YRhZn in Pnma, No. 62
functional: DFT (r2SCAN)
superconducting temperature at other mu star (0.10): 0.56 K
superconducting temperature at other mu star (0.16): 0.00 K

3R-calcium digermanide
functional: DFT (r2SCAN)
superconducting temperature at other mu star (0.10): 0.00 K
superconducting temperature at other mu star (0.16): 0.00 K

YTiPt₆ in P4/mmm, No. 123
functional: DFT (r2SCAN)
superconducting temperature at other mu star (0.10): 0.00 K
superconducting temperature at other mu star (0.16): 0.00 K